Simulation summary

According to r²SCAN, YCoSi2 [Cmcm, #63] has a reflectance (450 nm) of 40 %, a reflectance (550 nm) of 39 %, a reflectance (633 nm) of 42 % and a reflectance (650 nm) of 44 %.
At the TPSS level, ZrSiC2 [P6_3mc, #186] (-2.25% biaxial strain in the (0001) plane) shows a calculated smallest direct gap of 0.812 eV.